Simulation summary

Pb2MnReO6 in I4mm was studied in r²SCAN+U, where its atomic volume equals 14 Å3/atom.

HgVO₃ in P1̄, triclinic was studied in r²SCAN+rVV10, where its atomic volume equals 14 Å3/atom.